| compound | space group | case | theory | mean NN distance [angstrom] | mean radius of the first coordination shell around the niobium site [angstrom] |
|---|---|---|---|---|---|
| TaNbN2 | P-6 | on the lattice of TaWN2 | r2SCAN meta-GGA | 2.077 | 2.101 |